## orthorhombic Y3BBi (space group Cmmm, no. 65)
r²SCAN+rVV10 results
volume of the conventional unit cell (Z = 4): 514.2 Å³